First-principles data

BaGdCo₂O₅ in P4/mmm
functional: r2SCAN+U
local magnetic moment on Gd: 6.89 μB

BiO(NO3) in Pcca
functional: r2SCAN shifted to the HSE06 gap+SOC
photon energy at which the direct absorption coefficient reaches 1 μm⁻¹: 3.66 eV
calculated absorption onset relative to the band gap: 0.16 eV
photon energy at which the direct absorption coefficient reaches 10 μm⁻¹: 4.14 eV
direct contribution to the absorption coefficient at 589 nm: 0.00 per μm
ideal PCE at 0.5 μm absorber thickness (direct transitions only): 0.7 %

CaGa₂O₄ in Fd3̄m
functional: r2SCAN+rVV10
electron effective mass: 0.31 m₀

Cu₄Zn₃Al₂ in P3̄m1
functional: r²SCAN
CIELAB lightness L*: 84
CIE 1976 a* coordinate: -1
CIELAB yellow-blue coordinate b*: -3
C*: 3

C₆H₈CdClO₃P in C2/c
functional: r2SCAN+rVV10
electron effective mass: 2.00 m₀

LaAg₂Si₂ in I4/mmm
functional: r²SCAN
average atomic basin volume of lanthanum from Bader analysis: 21.8 Å³
average atomic basin volume of silver from Bader analysis: 19.5 Å³
average atomic basin volume of silicon from Bader analysis: 19.1 Å³

LiVP₂O₇ in C2
functional: r2SCAN+U
crystallographic density Dx: 3.31 g/cm^3
decomposition energy (negative if stable): 8 meV/atom

Dy₂MgTiO₆ in P2₁/c, gap: G0W0
functional: the Bethe-Salpeter equation (on r2SCAN's bands)
Eb^BSE (lowest singlet exciton): 1.049 eV
E(first non-dark singlet) − E(S1): 0.000 meV
E(S1) − E(T1): 192.4 meV

Be2Zn2STe3 in P-4m2
functional: MACE-MPA-0 (machine-learned potential)
lowest optical-branch frequency at the BZ center (negative for an imaginary mode): 38.63 1/cm

TiCoNi in P3̄m1
functional: r²SCAN
average atomic basin volume of titanium from Bader analysis: 9.2 Å³
average atomic basin volume of cobalt from Bader analysis: 14.0 Å³
average atomic basin volume of nickel from Bader analysis: 13.4 Å³

TbCdSn in P6₃/mmc
functional: r²SCAN
E_f: -0.6 eV per atom

C7H5Br2NS in P21/c
functional: r2SCAN+rVV10
N-site Vzz: -6.53 ×10²¹ V/m²
electric field gradient asymmetry η at the nitrogen nucleus: 0.46
modulus of the nitrogen nuclear quadrupole coupling e²Qq/h: 3.23 MHz
highest pure quadrupole resonance frequency of nitrogen: 2.79 MHz
S-site Vzz: -18.2 ×10²¹ V/m²
electric field gradient asymmetry η at the sulfur nucleus: 0.74

Ti5Ga3 in P63/mcm
functional: r²SCAN
bulk modulus: 126 GPa

Cs₂Se in Fdd2, (010) facet, film 19.2 angstroms in thickness
functional: PBEsol+D3(BJ)
calculated Eg (direct): 1.841 eV

Pb₄SSe₃ in Cmmm
functional: r²SCAN
E_f: -0.7 eV per atom

double perovskite Ca₂ScTaO₆, for T = 600 K
functional: r²SCAN
lattice thermal conductivity κL in the a direction: 2.8 W m⁻¹ K⁻¹
phonon thermal conductivity along b: 2.6 W m⁻¹ K⁻¹
lattice thermal conductivity κl in the c direction: 2.8 W m⁻¹ K⁻¹